Calculated properties

BiSnSbTe4 (R3m) by DFT (LDA) => unit cell volume (hexagonal axes, Z = 3) 661.8 Å³, volume per atom 31.51 Å³